Crystal	Space group	Case	Theory	Remark	Energy of cleavage [J m⁻²]
YInI6	#5	two-dimensional structure, 1 layer	rVV10	-	0.25
WSSe	#6	two-dimensional structure, 4 layers	r2SCAN+D3(BJ)	-	0.49
ScPS4	#2	two-dimensional structure, 2 layers	HSE06+D3	-	0.20
TaTe2	#160	two-dimensional structure, 1 layer	rVV10	-	0.49
HfPt2S2Se4	#12	two-dimensional structure, 2 layers	rVV10	-	0.43
W3S4Te2	Cm	sheet, 2 layers	r2SCAN+D3(BJ)	-	0.56
Bi2Sb4Se3Te6	#8	two-dimensional structure, 1 layer	r2SCAN+D3(BJ)	-	0.32
Hf5SSe8Te	Cm	sheet, 2 layers	HSE06+D3	-	0.25
CoCl3	#12	two-dimensional structure, 2 layers	r2SCAN+rVV10	-	0.25
HfTiS2Se2	Pm	sheet, 2 layers	r2SCAN+D3(BJ)	-	0.37
ZrS2Br2	#12	two-dimensional structure, 3 layers	r2SCAN+D3(BJ)	-	0.24
BiTeSe4	P-1	sheet, 3 layers	LDA	-	0.34
Ca2CdI6	P-31m	sheet, 4 layers	HSE06+D3	-	0.13
Zr2S3Se	#31	two-dimensional structure, 2 layers	PET-MAD-S 1.6+D3(BJ) (machine-learned potential)	-	0.35
ZrP2O6F2	#164	two-dimensional structure, 2 layers	HSE06+D3	-	0.20
MgSnO2	#25	two-dimensional structure, 2 layers	r2SCAN+rVV10	-	0.41
TeSe2	#5	two-dimensional structure, 5 layers	r2SCAN+D3(BJ)	-	0.39
Hf3S4Te2	C2/m	sheet, 2 layers	rVV10	-	0.33
AsSeCl	#186	two-dimensional structure, 5 layers	LDA	-	0.35
Mo4S5Se2Te	#6	two-dimensional structure, 1 layer	PET-MAD-S 1.6+D3(BJ) (machine-learned potential)	-	0.43
TlAu3O6	C2/m	sheet, 1 layer	r2SCAN+D3(BJ)	-	0.55
Mo2SSeTe2	#8	two-dimensional structure, 2 layers	HSE06+D3	-	0.36
Mo2SSe2Te	#12	two-dimensional structure, 1 layer	r2SCAN+D3(BJ)	-	0.43
OsTlOCl4	#12	two-dimensional structure, 1 layer	LDA	-	0.30
PdV2Te6	C2/m	sheet, 1 layer	r2SCAN+D3(BJ)	-	0.50
Na2PdCl6	#148	two-dimensional structure, 1 layer	rVV10	-	0.27
Sn2SSe	#26	two-dimensional structure, 3 layers	rev-vdW-DF2	-	0.49
NiBi2F8	C2/m	sheet, 2 layers	rVV10	not the ground state; doubtful: this method may have relaxed the cell to another structure than the given one	0.40
CrGaSe3	#36	two-dimensional structure, 1 layer	rVV10	-	0.39
Ge2Sb2Se5	#164	two-dimensional structure, 2 layers	r2SCAN+rVV10	-	0.31
Hf2Zr3S7Se3	Cm	sheet, 1 layer	SevenNet-0+D3(BJ) (machine-learned potential)	-	0.43
HfZrTaSe6	R3	sheet, 1 layer	r2SCAN+D3(BJ)	-	0.38